Computed values

As<sub>5</sub>SbSe<sub>2</sub>Te<sub>7</sub> (P3m1) by rVV10 -> unit cell volume 434.9 Å³, number of formula units Z 1
In<sub>5</sub>N<sub>3</sub>As<sub>2</sub> (R3m) by r2SCAN -> unit cell volume (hexagonal axes, Z = 3) 604.2 Å³
GaAl<sub>3</sub>N<sub>4</sub> (Pm) by PET-MAD-S 1.6 (machine-learned potential) -> unit cell volume (8 atoms) 85.28 Å³
TaYO<sub>4</sub> (I4<sub>1</sub>/amd) by r2SCAN -> unit cell volume (Z = 4) 351.7 Å³
Zn<sub>4</sub>Au<sub>5</sub>Pd (Cmmm) by PET-OMat-S (machine-learned potential) -> unit cell volume 324.1 Å³, number of atoms in the cell 20
Ga<sub>2</sub>Mo<sub>2</sub>LaC (P4/mmm) by PBEsol -> unit cell volume (6 atoms) 101.1 Å³
w-AlN by PET-OMAD-S (machine-learned potential) -> unit cell volume 41.86 Å³, number of atoms in the cell 4, volume per atom 10.47 Å³
HfNaCsSe<sub>3</sub> (Cmcm) by r2SCAN+rVV10 -> unit cell volume 762.7 Å³, number of formula units Z 4
Mg4TiN4 (P-1) by r2SCANh -> unit cell volume (Z = 2) 212.2 Å³
cubic SnP by PBEsol -> unit cell volume (Z = 4) 167.6 Å³
CrAs (P6<sub>3</sub>/mmc) by r2SCAN+rVV10 -> unit cell volume (4 atoms) 66.04 Å³, volume per atom 16.51 Å³
Cs2MnVF6 (Fm-3m) by r2SCAN+U -> unit cell volume 638.0 Å³, number of formula units Z 4, volume per atom 15.95 Å³
Pa<sub>6</sub>CsTe<sub>2</sub> (I4/mmm) by r2SCAN+rVV10 -> unit cell volume 501.3 Å³, number of formula units Z 2
CaAsF<sub>7</sub> (P-1) by r2SCAN -> unit cell volume (Z = 2) 225.5 Å³
AlGa<sub>4</sub>BP<sub>6</sub> (P3m1) by PET-OMat-S (machine-learned potential) -> unit cell volume (Z = 1) 231.5 Å³
CsCu4Cl7 (Pmn21) by r2SCAN+U+rVV10 -> unit cell volume 568.6 Å³, number of atoms in the cell 24, volume per atom 23.69 Å³
A15 Nb<sub>3</sub>Ge by PET-OMat-S (machine-learned potential) -> unit cell volume (8 atoms) 138.3 Å³
EuCaN<sub>2</sub> (C2/m) by r2SCAN+rVV10 -> unit cell volume 275.0 Å³, number of formula units Z 4, volume per atom 17.19 Å³
wurtzite GaAs (P63mc) by PET-OMAD-S (machine-learned potential) -> unit cell volume 90.83 Å³, number of formula units Z 2
Ba<sub>3</sub>SiO (Imma) by r2SCAN -> unit cell volume 616.4 Å³, number of atoms in the cell 20, volume per atom 30.82 Å³
K<sub>3</sub>Sb (P6<sub>3</sub>/mmc) by r2SCAN -> unit cell volume 344.1 Å³, number of atoms in the cell 8
InAuY (P-62m) by PBE -> unit cell volume (Z = 3) 209.0 Å³, volume per atom 23.22 Å³
AgCuNi<sub>2</sub>Y<sub>4</sub>Mg<sub>2</sub> (Amm2) by PBEsol -> unit cell volume 416.0 Å³, number of formula units Z 2
InCo<sub>4</sub>Ti (F-43m) by r2SCAN -> unit cell volume (24 atoms) 316.3 Å³
ScRbTe<sub>2</sub> (P6<sub>3</sub>/mmc) by r2SCAN -> unit cell volume (8 atoms) 274.3 Å³
Co<sub>2</sub>Pd (P-3m1) by PBE -> unit cell volume (3 atoms) 37.72 Å³
VScCa<sub>2</sub>O<sub>6</sub> (P4/mmm) by PBEsol -> unit cell volume 118.0 Å³, number of formula units Z 1
PbTiBa<sub>2</sub>O<sub>6</sub> (Fm-3m) by mBEEF -> unit cell volume 570.0 Å³, number of atoms in the cell 40, volume per atom 14.25 Å³
AlBN<sub>2</sub> (R3m) by PET-MAD-S 1.6+D3(BJ) (machine-learned potential) -> unit cell volume (hexagonal axes, 12 atoms) 97.19 Å³
AuFeKAs<sub>2</sub> (I-4m2) by PBE -> unit cell volume (10 atoms) 231.8 Å³
Rh<sub>3</sub>Si (Pnma) by r2SCAN -> unit cell volume 213.4 Å³, number of atoms in the cell 16, volume per atom 13.34 Å³
In<sub>2</sub>Cu<sub>4</sub>Ni<sub>5</sub>Sb (P3m1) by MACE-MPA-0 (machine-learned potential) -> unit cell volume (Z = 1) 164.4 Å³